First-principles data

r²SCAN+rVV10 predicts that IO3 [C2/m] has a unit cell volume of 441.3 Å³, a number of atoms in the cell of 32 and a volume per atom of 13.79 Å³.

DFT (LDA) gives ψ-Au3In2 a conventional cell volume of 101.0 Å³, a number of formula units Z of 1 and a volume per atom of 20.19 Å³.